First-principles data

Formula, Symmetry, Case, Method, Result
tetragonal NaMnAs, #129, "double counting: following, kelvin: 600", PBEsol+DMFT at 600 K, "magnetic ions' share of the states at the poorer edge of the gap by DMFT, taken as 0 if there is no gap or a wide band sets it 26 %"
trigonal TlMnPuCl6, #163, -, r2SCAN+U+rVV10 shifted to the HSE06 gap, refractive index at 589 nm (across c) 1.76; refractive index at 589 nm (along c) 1.74